Computed values

## Ag2W2O7 [P-1], point defect W_i
HSE results
remark: further charges may be stable
trap level Et − Ev (+6/+5): 0.76 eV
trap depth Ec − Et (+6/+5): 2.10 eV
trap level Et − Ev (+5/+4): 1.09 eV
trap depth Ec − Et (+5/+4): 1.77 eV
trap level Et − Ev (+4/+3): 1.29 eV
trap depth Ec − Et (+4/+3): 1.57 eV